formula, symmetry, theory, remark, enthalpy of mixing ΔH_mix from the F-43m end members ScPtSb and ScPtBi [meV per atom]
Sc2Pt2BiSb, P-4m2, hybrid DFT (HSE06), doubtful: it includes the strain energy of another functional's geometry, 2.381